First-principles data

Within r2SCAN, Ti2CuIn in No. 123 is found to have an E above hull of 50 meV/atom, a cohesive energy (E_coh) of 4.09 eV atom⁻¹, a density of states at the Fermi level of 0.60 per eV per atom, a band value of the electronic specific heat coefficient of 5.64 mJ/(mol K²) and a density of 6.80 g/cm^3.

Zr4AlC2S in No. 187 was studied in r2SCAN, where its E above hull equals 22 meV/atom, its cohesive energy (E_coh) equals 6.72 eV atom⁻¹, its density of states at the Fermi level equals 0.23 per eV per atom, its band value of the electronic specific heat coefficient equals 4.24 mJ/(mol K²) and its density equals 5.65 g/cm^3.

Within r2SCAN, CuAu4Zn2Ge in No. 166 is found to have an E above hull of 104 meV/atom, a cohesive energy (E_coh) of 3.09 eV atom⁻¹, a density of states at the Fermi level of 0.26 per eV per atom, a band value of the electronic specific heat coefficient of 4.96 mJ/(mol K²), a density of 13.65 g/cm^3 and a formation enthalpy with spin-orbit coupling of -0.042 eV atom⁻¹.

Y3Ni2Au in No. 123 was studied in r2SCAN, where its E above hull equals 65 meV/atom, its cohesive energy (E_coh) equals 4.68 eV atom⁻¹, its density of states at the Fermi level equals 0.67 per eV per atom, its band value of the electronic specific heat coefficient equals 9.48 mJ/(mol K²), its density equals 7.86 g/cm^3 and its formation enthalpy with spin-orbit coupling equals -0.512 eV atom⁻¹.

Within r2SCAN, Y3Ir2Ga in No. 123 is found to have an E above hull of 79 meV/atom, a cohesive energy (E_coh) of 5.71 eV atom⁻¹, a density of states at the Fermi level of 0.42 per eV per atom, a band value of the electronic specific heat coefficient of 6.00 mJ/(mol K²), a density of 9.55 g/cm^3 and a formation enthalpy with spin-orbit coupling of -0.787 eV atom⁻¹.

LaCe2RhPd2Pb3 in Amm2 was studied in r2SCAN, where its E above hull equals 0.0 meV/atom, its cohesive energy (E_coh) equals 4.58 eV atom⁻¹, its density of states at the Fermi level equals 0.53 per eV per atom, its band value of the electronic specific heat coefficient equals 11.25 mJ/(mol K²) and its density equals 10.34 g/cm^3.

Within r2SCAN, Ca3LaGe2 in No. 26 is found to have an E above hull of 42 meV/atom, a cohesive energy (E_coh) of 3.68 eV atom⁻¹, a density of states at the Fermi level of 0.28 per eV per atom, a band value of the electronic specific heat coefficient of 3.90 mJ/(mol K²) and a density of 3.91 g/cm^3.

Hf3VZn8 in No. 160 was studied in r2SCAN, where its E above hull equals 3 meV/atom, its cohesive energy (E_coh) equals 3.22 eV atom⁻¹, its density of states at the Fermi level equals 0.32 per eV per atom, its band value of the electronic specific heat coefficient equals 9.1 mJ/(mol K²), its density equals 9.85 g/cm^3 and its formation enthalpy with spin-orbit coupling equals -0.255 eV atom⁻¹.

NiPd2Pt3 in No. 15 was studied in r2SCAN, where its E above hull equals 44 meV/atom, its cohesive energy (E_coh) equals 5.03 eV atom⁻¹, its density of states at the Fermi level equals 1.08 per eV per atom, its band value of the electronic specific heat coefficient equals 15.30 mJ/(mol K²), its density equals 16.25 g/cm^3 and its formation enthalpy with spin-orbit coupling equals -0.046 eV atom⁻¹.

Zr3MnB7 in No. 63 was studied in r2SCAN, where its E above hull equals 73 meV/atom, its cohesive energy (E_coh) equals 6.67 eV atom⁻¹, its density of states at the Fermi level equals 0.21 per eV per atom, its band value of the electronic specific heat coefficient equals 5.5 mJ/(mol K²) and its density equals 6.07 g/cm^3.

Y2PdCu in No. 123 was studied in r2SCAN, where its E above hull equals 41 meV/atom, its cohesive energy (E_coh) equals 4.61 eV atom⁻¹, its density of states at the Fermi level equals 0.69 per eV per atom, its band value of the electronic specific heat coefficient equals 6.56 mJ/(mol K²) and its density equals 6.84 g/cm^3.

Rb4Ce3MnS8 in No. 166 was studied in r2SCAN+rVV10, where its E above hull equals 34 meV/atom, its cohesive energy (E_coh) equals 4.64 eV atom⁻¹, its density of states at the Fermi level equals 0.93 per eV per atom, its band value of the electronic specific heat coefficient equals 35.0 mJ/(mol K²) and its density equals 4.01 g/cm^3.